compound  symmetry  functional  Drude plasma energy ħΩ_p [eV]  Fermi-surface rms average of vF [×10⁵ m/s]  resistivity–mean free path product (ρλ) [×10⁻¹⁶ Ω m²]  minimum plasma energy ħω_p [eV]  maximum Drude plasma frequency [eV]  resistivity–mean free path product along the best axis [×10⁻¹⁶ Ω m²]
La3PuS4  C2/m  r2SCAN  2.69  3.44  27.7  1.90  3.10  22.2